DFT results

Cs2Mg2W3O12 in P213 by r2SCAN -> energy above the ground-state hull 0.0 meV/atom, E_coh 5.86 eV/atom, ρ_calc 5.41 g/cm^3, formation enthalpy with spin-orbit coupling -2.547 eV/atom
TiNb₂Te₆ in C2/m, No. 12 by r2SCAN+rVV10 -> electron occupation of the 5p subshell per tellurium atom 4.2, band center ε_5p − E_F of occupied Te states -2.97 eV
Cu(111) [Fm3̄m]/Ba₃V₂O₈(0001) [R3̄m] junction by r2SCAN+rVV10 -> minimum interfacial distance 3.11 angstrom, interfacial dipole shift 1.45 eV
PdTeI₂ in P2₁/m, No. 11, shear strain of +0.75% between the [100] and [010] directions by rev-vdW-DF2 (remark: doubtful: this method may have relaxed the cell to another structure than the given one) -> average DOS within approximately ±0.2 eV of the Fermi level 0.110 states/eV per atom
MnFeRuSi in F4̄3m, No. 216 by r2SCAN with spin–orbit coupling -> m_orb(Ru) for M ∥ [1 1̄ 1] -0.013 μB, m_orb(Ru) for M ∥ [110] -0.002 μB
Y6Ir2O in P21/c by r2SCAN -> modulus of rigidity (G) 28.6 GPa, Young's modulus (Y) 76.2 GPa, Poisson ratio 0.33, ρ_calc 7.31 g/cm^3, bulk modulus 75.3 GPa, universal elastic anisotropy (A_U) 0.69
Ba4SrGa5Sn in P-6m2 by r2SCAN -> plasma frequency ω_p 2.50 eV, Fermi velocity v_F (rms) 5.34 ×10⁵ m/s, bulk resistivity × electron mean free path 47.3 ×10⁻¹⁶ Ω m², lowest plasma frequency ω_p 1.87 eV, largest intraband plasma frequency 2.76 eV, resistivity × MFP along the best axis 43.3 ×10⁻¹⁶ Ω m²
InCr₂S₄ in Fd3̄m, No. 227 by r2SCAN with spin–orbit coupling -> μ_orb of Cr (spins ∥ a) -0.020 μB
IrRhPt₁₀ in C2/m, No. 12, +4.5% isotropic strain within the (001) plane by HSE06 -> computed electronic band gap 0.0 eV
TaIr₂ in Cmmm, No. 65 by r2SCAN -> CIE L* 80, redness (a*) 0.00, b* coordinate in CIELAB colour space -1, chroma (C*_ab) 1
Mn₃ZnS₂Te₂ in Pm, No. 6, shear strain of +1.2% between the [001] and [010] directions by r2SCAN+rVV10 -> net magnetic moment μ 0.0 μB/atom
(1̄11) Na₈(O₂)(OH)₆ surface in P1̄, No. 2 by r2SCAN+rVV10 -> surface energy γ 0.3 J/m2